NiTe2 (Pa-3) | DFT (r2SCAN) | Bader volume averaged over Ni sites: 13.1 Å3 | Bader volume averaged over Te sites: 27.3 Å3
C16H28Cl2Pt (P-1) | r2SCAN+rVV10 | Bader volume averaged over Pt sites: 20.2 Å3 | Bader volume averaged over C sites: 8.3 Å3 | Bader volume averaged over H sites: 6.3 Å3 | Bader volume averaged over Cl sites: 29.4 Å3
Al3GaPd4La2 (P-4m2) | DFT (r2SCAN) | Bader volume averaged over La sites: 22.1 Å3 | Bader volume averaged over Pd sites: 26.6 Å3 | Bader volume averaged over Ga sites: 16.8 Å3 | Bader volume averaged over Al sites: 9.9 Å3
InCu2RuY4 (R-3m) | DFT (r2SCAN) | Bader volume averaged over Y sites: 16.5 Å3 | Bader volume averaged over Ru sites: 31.1 Å3 | Bader volume averaged over Cu sites: 23.4 Å3 | Bader volume averaged over In sites: 32.1 Å3
Co3Si (Pnma) | DFT (r2SCAN) | Bader volume averaged over Co sites: 10.6 Å3 | Bader volume averaged over Si sites: 10.4 Å3
NaCs2SbF6 (R-3m) | DFT (r2SCAN) | Bader volume averaged over Cs sites: 35.3 Å3 | Bader volume averaged over Na sites: 8.0 Å3 | Bader volume averaged over Sb sites: 14.9 Å3 | Bader volume averaged over F sites: 17.1 Å3
Ru3Y2Si5 (Ibam) | DFT (r2SCAN) | Bader volume averaged over Y sites: 14.3 Å3 | Bader volume averaged over Ru sites: 19.6 Å3 | Bader volume averaged over Si sites: 14.9 Å3
TiAu2Cs2Te4 (C222) | r2SCAN+rVV10 | Bader volume averaged over Cs sites: 37.4 Å3 | Bader volume averaged over Au sites: 28.1 Å3 | Bader volume averaged over Ti sites: 12.0 Å3 | Bader volume averaged over Te sites: 40.7 Å3